Calculations on trigonal PtTiNb₂S₈ (P3m1, trigonal) with rev-vdW-DF2 yield a unit cell volume (Z = 1) of 228.5 Å³.
With r²SCAN, we obtain for tetragonal Ta₂IrCu (I4/mmm, tetragonal) a unit cell volume (8 atoms) of 122.4 Å³.
Calculations on tetragonal ZrAgSn (I4/mmm, tetragonal) with MACE-MPA-0 (machine-learned potential) yield a unit cell volume of 258.7 Å³ and a number of formula units Z of 4.
Calculations on orthorhombic Ba₃P₃O₁₀Cl (Pca2₁, orthorhombic) with r²SCAN0 yield a volume of the conventional unit cell of 1123 Å³, a number of formula units Z of 4 and a volume per atom of 16.51 Å³.